| Crystal | Space group | Method | Remark | Result |
|---|---|---|---|---|
| Cu2Mn5Si4O14 | P-1 | r²SCAN | another spin order may be lower | total magnetic moment per formula unit 5.0 μB |
| In3Sn3RuSi2AsO8 | R3 | r²SCANh | - | total magnetic moment 0.00 μB per formula unit |
| 1T-MnSe2 | P-3m1 | r²SCAN+rVV10 | - | net moment 3.03 μB/formula unit |
| TaCoB | Pnma | r²SCAN | the magnetic order is undecided | net magnetic moment 0.41 μB per formula unit |
| La2FeP2Se | P-6m2 | LDA | another spin order may be lower | magnetic moment 4.00 μB per formula unit |
| wurtzite LiBr | - | r²SCAN+rVV10 | - | total spin moment per formula unit 0.00 μB |
| MoReS3Se | P3m1 | LDA | - | total spin moment per formula unit 0.00 μB |
| MnPdGa | P6_3/mmc | r²SCAN | - | M_tot per f.u. 4.06 μB |